{"formula": "tantalum dioxide (TaO2)", "sg": "No. 164", "xc": "rVV10", "cell volume V (Z = 1) [Å³]": 38.32}
{"formula": "TaRh", "sg": "Pnma", "xc": "PET-OMat-S (machine-learned potential)", "conventional cell volume [Å³]": 129.1, "number of formula units Z": 4, "volume per atom [Å³]": 16.14}
{"formula": "AuIn3P2Te2", "sg": "No. 115", "xc": "GAM", "cell volume V [Å³]": 248.8, "number of atoms in the cell": 8}
{"formula": "bismuth trioxide (Bi2O3)", "sg": "No. 164", "xc": "SevenNet-0 (machine-learned potential)", "volume of the unit cell [Å³]": 78.43, "number of formula units Z": 1}
{"formula": "BaCu3InS4", "sg": "No. 40", "xc": "DFT-r2SCAN", "volume of the unit cell [Å³]": 759.1, "number of formula units Z": 4}
{"formula": "ScPd2", "sg": "No. 70", "xc": "DFT (LDA)", "unit-cell volume (24 atoms) [Å³]": 377.3}
{"formula": "Sc4PS3", "sg": "No. 139", "xc": "DFT-r2SCAN", "unit cell volume [Å³]": 287.5, "number of atoms in the cell": 16, "volume per atom [Å³]": 17.97}
{"formula": "KGeSb", "sg": "P3m1", "xc": "DFT-HSE06", "unit cell volume [Å³]": 96.43, "number of formula units Z": 1}
{"formula": "silicon (Si)", "sg": "No. 12", "xc": "Tersoff (force field)", "unit cell volume [Å³]": 262.2, "number of atoms in the cell": 12}
{"formula": "SnPbGeSiO8", "sg": "No. 3", "xc": "DFT-PBE", "cell volume V (12 atoms) [Å³]": 134.0, "volume per atom [Å³]": 11.16}
{"formula": "La3Sn2Ga", "sg": "No. 164", "xc": "DFT (LDA)", "volume of the unit cell [Å³]": 169.8, "number of atoms in the cell": 6}
{"formula": "ordered CdSnAs0.5P1.5", "sg": "No. 42", "xc": "DFT-PBEsol", "conventional cell volume (32 atoms) [Å³]": 820.0}
{"formula": "PbMgS2", "sg": "No. 166", "xc": "MACE-MPA-0 (machine-learned potential)", "cell volume V (hexagonal axes, 12 atoms) [Å³]": 268.2}
{"formula": "BaSrMgGa2Bi4", "sg": "No. 8", "xc": "SevenNet-l3i5 (machine-learned potential)", "unit-cell volume [Å³]": 576.9, "number of formula units Z": 2}
{"formula": "AgPtAu6", "sg": "No. 139", "xc": "DFT-r2SCAN", "unit cell volume (16 atoms) [Å³]": 275.5, "volume per atom [Å³]": 17.22}
{"formula": "BaSr2TeS2", "sg": "No. 9", "xc": "GAM", "unit cell volume (Z = 4) [Å³]": 819.7}